Computed values

## melilite-type Ca2ZnSi2O7
r²SCAN+rVV10 results
DOS effective mass of electrons mde: 0.48 m_0
hole density-of-states effective mass: 4.27 m_0
closest approach in energy of the next band to the lowest conduction band in the vicinity of the CBM: 1.58 eV
lightest principal electron mass: 0.46 m_0
electron effective mass in the heaviest direction: 0.55 m_0
energy separation between the CBM and the opposite-spin conduction band edge: 0.00 eV